Computed values

PBEsol+DMFT predicts that 3R-NbS₂ has a γ_el of 7.404 mJ/(mol K²). Measurements on NbS2 (phase not stated) find a Sommerfeld coefficient of 10.71 mJ/(mol K²).